chalcopyrite MgSiP2 by MS-PBEl → cell volume (Z = 4) 337.9 Å³
SnSi7 (R3m) by DFT (PBE) → cell volume (hexagonal axes) 531.4 Å³, number of formula units Z 3